Calculations on Sr₃Zr₂O₇ (I4/mmm, no. 139) with r2SCAN meta-GGA yield a Vzz at the Zr nucleus of -0.20 ×10²¹ V/m², a (Vxx − Vyy)/Vzz at the Zr site of 0.00, a magnitude of e²qQ/h at the Zr site of 0.871 MHz and a highest Zr NQR frequency of 0.261 MHz. With r2SCAN+rVV10, we obtain for CaSnS₂F (P4/nmm, no. 129) a Vzz at the F nucleus of 1.54 ×10²¹ V/m² and a (Vxx − Vyy)/Vzz at the F site of 0.00. With r2SCAN+U, we obtain for PbV6O11 (Cc) a Vzz at the Pb nucleus of -20.7 ×10²¹ V/m² and a (Vxx − Vyy)/Vzz at the Pb site of 0.18. With r2SCAN+rVV10, we obtain for ordered Rb₁.₅Na₀.₅Se (Ibam, no. 72) a Vzz at the Na nucleus of 0.114 ×10²¹ V/m², a (Vxx − Vyy)/Vzz at the Na site of 0.59, a magnitude of e²qQ/h at the Na site of 0.287 MHz, a highest Na NQR frequency of 0.152 MHz, a Vzz at the Se nucleus of 3.95 ×10²¹ V/m² and a (Vxx − Vyy)/Vzz at the Se site of 0.76. Calculations on SrLa₄P₅ (Immm, no. 71) with r2SCAN+rVV10 yield a Vzz at the Sr nucleus of -2.71 ×10²¹ V/m², a (Vxx − Vyy)/Vzz at the Sr site of 0.67, a magnitude of e²qQ/h at the Sr site of 20.0 MHz and a highest Sr NQR frequency of 3.21 MHz. With r2SCAN meta-GGA, we obtain for La₂ScAu₄Al₃ (P4̄m2, no. 115) a Vzz at the La nucleus of 8.22 ×10²¹ V/m², a magnitude of e²qQ/h at the La site of 40.9 MHz, a highest La NQR frequency of 8.77 MHz, a Vzz at the Sc nucleus of 4.11 ×10²¹ V/m² and a (Vxx − Vyy)/Vzz at the Sc site of 0.00. Calculations on Gd2Cr2C3 (C2/m) with r2SCAN meta-GGA yield a Vzz at the Gd nucleus of -16.5 ×10²¹ V/m², a (Vxx − Vyy)/Vzz at the Gd site of 0.70, a magnitude of e²qQ/h at the Gd site of 508 MHz, a highest Gd NQR frequency of 274 MHz, a Vzz at the Cr nucleus of 1.42 ×10²¹ V/m² and a (Vxx − Vyy)/Vzz at the Cr site of 0.36. Calculations on Fe₃Ni (Pm3̄n, no. 223) with r2SCAN meta-GGA yield a Vzz at the Fe nucleus of -4.16 ×10²¹ V/m², a (Vxx − Vyy)/Vzz at the Fe site of 0.00 and a Vzz at the Ni nucleus of 0.00 ×10²¹ V/m². With r2SCAN meta-GGA, we obtain for TmCuGe (P6₃/mmc, no. 194) a Vzz at the Cu nucleus of 6.53 ×10²¹ V/m², a (Vxx − Vyy)/Vzz at the Cu site of 0.00, a magnitude of e²qQ/h at the Cu site of 34.7 MHz, a highest Cu NQR frequency of 17.4 MHz, a Vzz at the Ge nucleus of 0.92 ×10²¹ V/m² and a (Vxx − Vyy)/Vzz at the Ge site of 0.00. With r2SCAN+rVV10, we obtain for Tl₂MgSnCl₆ (P2₁/c, no. 14) a Vzz at the Sn nucleus of -0.90 ×10²¹ V/m² and a (Vxx − Vyy)/Vzz at the Sn site of 0.36. With r2SCAN+rVV10, we obtain for CuH10C10P2O2I (C2) a Vzz at the Cu nucleus of -3.63 ×10²¹ V/m², a (Vxx − Vyy)/Vzz at the Cu site of 0.65, a magnitude of e²qQ/h at the Cu site of 19.3 MHz, a highest Cu NQR frequency of 10.3 MHz, a Vzz at the P nucleus of -7.50 ×10²¹ V/m² and a (Vxx − Vyy)/Vzz at the P site of 0.12. With r2SCAN+U, we obtain for BaAg₂MnV₂O₈ (P3̄, no. 147) a Vzz at the Ag nucleus of 6.20 ×10²¹ V/m², a (Vxx − Vyy)/Vzz at the Ag site of 0.00, a Vzz at the Ba nucleus of -12.8 ×10²¹ V/m², a (Vxx − Vyy)/Vzz at the Ba site of 0.00, a magnitude of e²qQ/h at the Ba site of 73.2 MHz and a highest Ba NQR frequency of 36.6 MHz. Calculations on Ba₂Cu₂FeF₁₂ (P1̄, no. 2) with r2SCAN+U yield a Vzz at the Ba nucleus of 2.04 ×10²¹ V/m², a (Vxx − Vyy)/Vzz at the Ba site of 0.49, a magnitude of e²qQ/h at the Ba site of 11.7 MHz, a highest Ba NQR frequency of 6.06 MHz, a Vzz at the Cu nucleus of 10.8 ×10²¹ V/m² and a (Vxx − Vyy)/Vzz at the Cu site of 0.13. With r2SCAN+U, we obtain for TlMnP₃O₉ (Pnma, no. 62) a Vzz at the Tl nucleus of -5.47 ×10²¹ V/m², a (Vxx − Vyy)/Vzz at the Tl site of 0.38, a Vzz at the Mn nucleus of 0.43 ×10²¹ V/m², a (Vxx − Vyy)/Vzz at the Mn site of 0.76, a magnitude of e²qQ/h at the Mn site of 3.40 MHz and a highest Mn NQR frequency of 0.936 MHz. Calculations on FeAl₅ (I4/mcm, no. 140) with r2SCAN meta-GGA yield a Vzz at the Fe nucleus of 4.26 ×10²¹ V/m² and a (Vxx − Vyy)/Vzz at the Fe site of 0.00. With r2SCAN meta-GGA, we obtain for GdMgGa (P-62m) a Vzz at the Gd nucleus of 13.0 ×10²¹ V/m², a (Vxx − Vyy)/Vzz at the Gd site of 0.92, a magnitude of e²qQ/h at the Gd site of 400 MHz, a highest Gd NQR frequency of 226 MHz, a Vzz at the Mg nucleus of -0.39 ×10²¹ V/m² and a (Vxx − Vyy)/Vzz at the Mg site of 0.65. With r2SCAN meta-GGA, we obtain for Ti₅Cr (Cmmm, no. 65) a Vzz at the Cr nucleus of 1.97 ×10²¹ V/m², a (Vxx − Vyy)/Vzz at the Cr site of 0.40, a magnitude of e²qQ/h at the Cr site of 7.15 MHz and a highest Cr NQR frequency of 3.67 MHz. Calculations on Y₃In₃TiTe₈ (R3̄m, no. 166) with r2SCAN+rVV10 yield a Vzz at the Y nucleus of -1.04 ×10²¹ V/m², a (Vxx − Vyy)/Vzz at the Y site of 0.86, a Vzz at the In nucleus of -2.60 ×10²¹ V/m², a (Vxx − Vyy)/Vzz at the In site of 0.01, a magnitude of e²qQ/h at the In site of 48.5 MHz and a highest In NQR frequency of 8.09 MHz. Calculations on K₂MgZrSe₄ (P2/m, no. 10) with r2SCAN+rVV10 yield a Vzz at the Mg nucleus of 0.66 ×10²¹ V/m², a (Vxx − Vyy)/Vzz at the Mg site of 0.15, a magnitude of e²qQ/h at the Mg site of 3.20 MHz, a highest Mg NQR frequency of 0.955 MHz, a Vzz at the Zr nucleus of -4.86 ×10²¹ V/m² and a (Vxx − Vyy)/Vzz at the Zr site of 0.01. With r2SCAN meta-GGA, we obtain for Ba₂Sr₂In₃ (R3̄m, no. 166) a Vzz at the Sr nucleus of 2.31 ×10²¹ V/m², a (Vxx − Vyy)/Vzz at the Sr site of 0.00, a magnitude of e²qQ/h at the Sr site of 17.0 MHz and a highest Sr NQR frequency of 2.84 MHz. With r2SCAN meta-GGA, we obtain for AgSb (P1̄, no. 2) a Vzz at the Ag nucleus of 7.13 ×10²¹ V/m², a (Vxx − Vyy)/Vzz at the Ag site of 0.04, a Vzz at the Sb nucleus of -11.0 ×10²¹ V/m², a (Vxx − Vyy)/Vzz at the Sb site of 0.19, a magnitude of e²qQ/h at the Sb site of 144 MHz and a highest Sb NQR frequency of 42.9 MHz. With r2SCAN meta-GGA, we obtain for BaNi₂Ga₃ (Cmcm, no. 63) a Vzz at the Ba nucleus of -14.3 ×10²¹ V/m², a (Vxx − Vyy)/Vzz at the Ba site of 0.40, a magnitude of e²qQ/h at the Ba site of 81.7 MHz, a highest Ba NQR frequency of 41.9 MHz, a Vzz at the Ni nucleus of 1.45 ×10²¹ V/m² and a (Vxx − Vyy)/Vzz at the Ni site of 0.56. Calculations on RhPd₂PtSn₂ (Pmc2₁, no. 26) with r2SCAN meta-GGA yield a Vzz at the Rh nucleus of -3.75 ×10²¹ V/m² and a (Vxx − Vyy)/Vzz at the Rh site of 0.39. With r2SCAN+rVV10, we obtain for orthorhombic molybdic oxide a Vzz at the Mo nucleus of 5.86 ×10²¹ V/m², a (Vxx − Vyy)/Vzz at the Mo site of 0.45, a magnitude of e²qQ/h at the Mo site of 3.12 MHz and a highest Mo NQR frequency of 0.901 MHz.